Simulation summary

## ZnBa3Sb2O9 (#164)
r2SCAN results
upper limit of the phonon spectrum: 726 cm⁻¹
mean phonon frequency: 291 cm⁻¹
first-moment Debye temperature: 559 K
widest gap in the phonon density of states: 44 cm⁻¹
ZPVE: 54.2 meV per atom
specific isochoric heat capacity cv at T = 298 K: 0.357 J g⁻¹ K⁻¹